Calculated properties

- SrIrGa6 in P4/mmm: PBEsol + SOC phonon energy below which half of the resistivity at 77 K lies 9.7 meV
- B2 WMo in Pm-3m: r2SCAN meta-GGA phonon energy below which half of the resistivity at 77 K lies 21 meV
- Ir4SiP in P4/mmm: PBEsol + SOC phonon energy below which half of the resistivity at 77 K lies 14 meV
- SnLa3O in Pm-3m: PBEsol + SOC phonon energy below which half of the resistivity at 77 K lies 10 meV
- Al3Ru4B2 in P4/mmm: r2SCAN meta-GGA phonon energy below which half of the resistivity at 77 K lies 18 meV
- ZnCu3Ca4 in Pmm2: r2SCAN meta-GGA phonon energy below which half of the resistivity at 77 K lies 11 meV
- monoclinic cobalt monogermanide: r2SCAN meta-GGA phonon energy below which half of the resistivity at 77 K lies 14 meV
- RhMgB in P6222: r2SCAN meta-GGA phonon energy below which half of the resistivity at 77 K lies 14 meV
- Sc4Sb3Se in Cmmm: PBEsol + SOC phonon energy below which half of the resistivity at 77 K lies 16 meV
- Nb2TiB2 in P4/mbm: r2SCAN meta-GGA phonon energy below which half of the resistivity at 77 K lies 25 meV
- spinel Ir2CuS4: r2SCAN meta-GGA phonon energy below which half of the resistivity at 77 K lies 11 meV
- La2Rh2Ga in Cmce: r2SCAN meta-GGA phonon energy below which half of the resistivity at 77 K lies 6.6 meV